Computed values

rutile osmium dioxide | GGA-PBE | cell volume V: 65.11 Å³ | number of formula units Z: 2
Nb8O13(OH) in P2/m | r²SCAN | volume of the unit cell (46 atoms): 567.6 Å³